First-principles data

Within DFT (r2SCAN), NiAl2Si (P-3m1, trigonal) is found to have a quadrupole coupling size (Al) of 5.04 MHz, a highest NQR line (Al) of 1.51 MHz, a field gradient Vzz (Si) of -3.21 ×10²¹ V/m² and a field gradient's asymmetry (Si) of 0.00.

Within DFT (r2SCAN), Ba2CaAlGe2 (Ibam, orthorhombic) is found to have a quadrupole coupling size (Ca) of 3.03 MHz, a highest NQR line (Ca) of 0.648 MHz, a field gradient Vzz (Al) of 0.53 ×10²¹ V/m², a field gradient's asymmetry (Al) of 0.62, a quadrupole coupling size (Al) of 1.89 MHz and a highest NQR line (Al) of 0.532 MHz.

Ba2Cu3O4Br2 (I4/mmm, tetragonal) was studied in r2SCAN+U, where its quadrupole coupling size (O) equals 5.33 MHz, its highest NQR line (O) equals 1.51 MHz, its field gradient Vzz (Br) equals 4.80 ×10²¹ V/m², its field gradient's asymmetry (Br) equals 0.00, its quadrupole coupling size (Br) equals 35.9 MHz and its highest NQR line (Br) equals 17.9 MHz.

Within DFT (r2SCAN), CaInF5 (Immm, orthorhombic) is found to have a quadrupole coupling size (In) of 78.1 MHz and a highest NQR line (In) of 12.9 MHz.

Within DFT (r2SCAN), La2O2(CN2) (lanthanum dioxymonocyanamide) (P6_3/mmc, hexagonal) is found to have a quadrupole coupling size (N) of 0.659 MHz and a highest NQR line (N) of 0.494 MHz.

C12H12F3NO3S (P1, triclinic) was studied in r2SCAN+rVV10, where its quadrupole coupling size (S) equals 11.3 MHz and its highest NQR line (S) equals 5.66 MHz.

Within DFT (r2SCAN), SrPt2GaSi (P4/nmm, tetragonal) is found to have a quadrupole coupling size (Ga) of 15.7 MHz, a highest NQR line (Ga) of 7.87 MHz, a field gradient Vzz (Si) of -2.74 ×10²¹ V/m² and a field gradient's asymmetry (Si) of 0.00.

Within DFT (r2SCAN), ordered Zr0.5Ti0.5Sb (P2_1, monoclinic) is found to have a quadrupole coupling size (Ti) of 9.77 MHz and a highest NQR line (Ti) of 2.08 MHz.

Within DFT (r2SCAN), Sc2CoSn6 (Cmmm) is found to have a quadrupole coupling size (Co) of 6.34 MHz and a highest NQR line (Co) of 1.36 MHz.

Within r2SCAN+rVV10, C4H10CaN2O10 (C2/c, monoclinic) is found to have a quadrupole coupling size (N) of 0.284 MHz and a highest NQR line (N) of 0.221 MHz.

Within DFT (r2SCAN), Ru3Al2Ge (Cmmm, orthorhombic) is found to have a quadrupole coupling size (Ge) of 11.5 MHz and a highest NQR line (Ge) of 1.84 MHz.

Within r2SCAN+U, LaMnO4 (I41/amd) is found to have a quadrupole coupling size (Mn) of 36.0 MHz, a highest NQR line (Mn) of 10.8 MHz, a field gradient Vzz (O) of 7.85 ×10²¹ V/m², a field gradient's asymmetry (O) of 0.09, a quadrupole coupling size (O) of 4.86 MHz and a highest NQR line (O) of 1.46 MHz.